Computed values

- NaRuO3 (space group R-3): r2SCAN magnetic moment 0.00 μB per formula unit
- HfMnLi2O4 (space group P4122): r²SCAN+U magnetic moment 0.00 μB/formula unit